Computed values

- SrMnN2 (P21/c): r²SCAN bulk-to-shear modulus ratio 3.33, longitudinal wave velocity 5.12 km/s, shear wave velocity 2.37 km/s, mean acoustic wave velocity 2.67 km/s, TD 326 K, amorphous limit of the lattice thermal conductivity 0.93 W/m·K